Computed values

Formula & Symmetry & Case & Functional & Result \\
\hline
La2Te2S & Ibam & - & r2SCAN+rVV10 & distance to the next valence band 0.31 eV \\
Zn6As5 & R-3c & - & r²SCAN & electrons per atom (filled shells, Zn 3d) 10; band centre from the Fermi level (filled shells, Zn 3d) -6.88 eV; electrons per atom (filled shells, As 4s) 1.8; band centre from the Fermi level (filled shells, As 4s) -10.49 eV; electrons per atom (filled shells, As 4p) 4.3; band centre from the Fermi level (filled shells, As 4p) -2.50 eV \\
BaSrHfS4 & Cmmm & +1% biaxial strain in the (001) plane, other dimensions held & HSE & theoretical smallest direct gap 1.576 eV; energy relative to the unstrained cell 2.334 meV/atom; mean in-plane stress, positive in tension 1.367 GPa \\
hexagonal MnCoGe & P63/mmc & +2.4% biaxial strain in the (10-10) plane, other dimensions held & PET-OMat-S (machine-learned potential) & lowest optical phonon at the zone centre (negative if imaginary) 74.12 cm⁻¹ \\